Ga2AsBr [Pmn21] was studied in MACE-MPA-0 (machine-learned potential) (remark: doubtful: it relaxed to a cell whose proportions differ from the given one's by over 8%), where its unit cell volume equals 245.9 Å³, its number of formula units Z equals 2 and its volume per atom equals 30.73 Å³.

Within MACE-MPA-0+D3(BJ) (machine-learned potential), CsBr [P6$_{3}$/mmc, hexagonal] is found to have a volume of the conventional unit cell of 234.7 Å³ and a number of atoms in the cell of 4.